When a vacant Ag site (Va$_{\mathrm{Ag}}$) in Ag$_2$CdZn$_3$Ga$_2$S$_8$ (P1, no. 1) (on the 1a site, fractional coordinates 0, 0, 0) is calculated with r²SCAN with HSE06 band edges (remark: further charges may be stable), the spectral width of the emission at T = 300 K (e⁻ capture, initial q = 0) is 0.50 eV.

We ran r²SCAN on TmPdAl intermetallic (Pnma, no. 62) and found that its ⟨V$_{Bader}$⟩(Tm) is 15.9 Å^3, its ⟨V$_{Bader}$⟩(Pd) is 29.4 Å^3 and its ⟨V$_{Bader}$⟩(Al) is 12.0 Å^3.

We ran r²SCAN on SrPtCu$_2$ intermetallic (R3m, no. 160) and found that its real part of the dielectric function at 633 nm is -2.4 and its dielectric loss factor ε″ at 633 nm wavelength is 9.2.

We ran r²SCAN on Fr$_3$K(SeO$_3$)$_2$ (P-3m1, no. 164) and found that its ⟨V$_{Bader}$⟩(Fr) is 41.2 Å^3, its ⟨V$_{Bader}$⟩(K) is 19.5 Å^3, its ⟨V$_{Bader}$⟩(Se) is 21.7 Å^3 and its ⟨V$_{Bader}$⟩(O) is 17.8 Å^3.

We ran r²SCAN+rVV10 with HSE06 band edges on F-43m NbFeSb(110) on Fd-3m Ge(110) and found that its barrier height for holes going from NbFeSb to Ge is -0.0942 eV and its barrier height for electrons going from Ge to NbFeSb is 0.491 eV.

We ran r²SCAN on the terbium yttrium copper oxide TbYCu$_2$O$_4$ (P-3m1, no. 164) and found that its energy offset between the first and second valence bands is 0.00 eV.

We ran GGA-PBEsol on the mercury lead bromide HgPb$_2$Br$_4$ (C2/m, no. 12) (remark: without LO-TO splitting) and found that its highest optical phonon frequency at Γ is 123 cm⁻¹.

When a vacant C site (Va$_{\mathrm{C}}$) in 24R-silicon carbide (on the 3a site, fractional coordinates 0, 0, 0.24) is calculated with r²SCAN with HSE06 band edges, the free-to-bound emission linewidth at 300 K (hole capture in charge state +1) is 0.48 eV.